With r2SCAN meta-GGA, we obtain for zirconium orthosilicate (ZrSiO$_{4}$) [P$\bar{3}$m1] a volume of the unit cell (12 atoms) of 269.0 Å³ and a volume per atom of 22.41 Å³. Calculations on Cs$_{2}$ZrI$_{3}$Cl$_{3}$ [Fmm2] with HSE06 hybrid DFT yield a cell volume (36 atoms) of 1507 Å³. With DFT (PBEsol), we obtain for Sn$_{2}$S [P6$_{3}$/mmc] a volume of the unit cell of 141.4 Å³ and a number of atoms in the cell of 6. With PET-OMat-S (machine-learned potential), we obtain for CdAu$_{5}$Al [P4/mmm] a unit cell volume of 130.7 Å³ and a number of atoms in the cell of 7. Calculations on Hf$_{2}$B$_{2}$N [R$\bar{3}$m] with DFT (PBEsol) yield a volume of the unit cell (hexagonal axes, Z = 3) of 156.8 Å³. Calculations on B2 PdAl [Pm$\bar{3}$m] with BLYP yield a unit cell volume (2 atoms) of 30.30 Å³. With PET-OMAD-S (machine-learned potential), we obtain for Ti$_{4}$SiC [Imma] a conventional cell volume (Z = 4) of 363.1 Å³. With MACE-MPA-0+D3(BJ) (machine-learned potential), we obtain for NaLaZr$_{2}$O$_{6}$ [Cm] a volume of the conventional unit cell (20 atoms) of 286.4 Å³. With r2SCAN meta-GGA, we obtain for Sr3Ag2Ga9 [Immm] a unit-cell volume (Z = 2) of 583.0 Å³. Calculations on NaLiY$_{2}$S$_{4}$ [Cm] with DFT-LDA yield a unit-cell volume of 321.8 Å³, a number of atoms in the cell of 16 and a volume per atom of 20.11 Å³. Calculations on K$_{2}$NaVOF$_{5}$ [I4mm] with r2SCAN+U yield a unit-cell volume (20 atoms) of 281.2 Å³. Calculations on Sr$_{3}$Tc$_{2}$O$_{7}$ [I4/mmm] with HSE06 hybrid DFT yield a volume of the conventional unit cell (24 atoms) of 317.8 Å³ and a volume per atom of 13.24 Å³. With DFT (PBE), we obtain for Sr$_{2}$FeI$_{6}$ [Fm$\bar{3}$m] a volume of the conventional unit cell of 1265 Å³ and a number of atoms in the cell of 36. Calculations on NbCl$_{2}$Br$_{2}$ [Cm] with PBE+D3(BJ) yield a conventional cell volume of 531.8 Å³, a number of formula units Z of 4 and a volume per atom of 26.59 Å³. With AM05, we obtain for CaAlIn$_{5}$ [P4/mmm] a conventional cell volume (7 atoms) of 174.9 Å³. Calculations on Li4Ga3AlGe4 [P-4m2] with r2SCAN meta-GGA yield a unit-cell volume of 211.4 Å³, a number of formula units Z of 1 and a volume per atom of 17.62 Å³.